Simulation summary

Crystal	Space group	Case	Method	E_form [eV atom⁻¹]
Bi1 Cs1 K2	Fm3̄m	-	r2SCAN	-0.5
ZrSnSi4C2Ge4	Pmm2	2 + 2 superlattice	PBEsol	0.2